Crystal & Space group & Functional & Result \\
\hline
BaPt$_6$B$_2$ & No. 191 & r²SCAN & energy above hull 0.0 meV/atom; cohesive energy 5.94 eV/atom; states at Fermi level 0.27 per eV per atom; unenhanced Sommerfeld coefficient 5.67 mJ/(mol K²); density 14.18 g/cm³; formation energy with spin-orbit coupling -0.509 eV/atom \\
Fe$_3$Ni & No. 166 & r²SCAN & energy above hull 20 meV/atom; cohesive energy 4.71 eV/atom; states at Fermi level 0.52 per eV per atom; unenhanced Sommerfeld coefficient 4.92 mJ/(mol K²); density 8.16 g/cm³ \\
Ti$_2$Nb$_3$Mo$_4$ & No. 164 & r²SCAN & energy above hull 22 meV/atom; cohesive energy 5.78 eV/atom; states at Fermi level 1.05 per eV per atom; unenhanced Sommerfeld coefficient 22.23 mJ/(mol K²); density 8.51 g/cm³ \\
ScCu$_4$ZnAl$_2$ & No. 123 & r²SCAN & energy above hull 88 meV/atom; cohesive energy 3.78 eV/atom; states at Fermi level 0.36 per eV per atom; unenhanced Sommerfeld coefficient 6.72 mJ/(mol K²); density 6.28 g/cm³ \\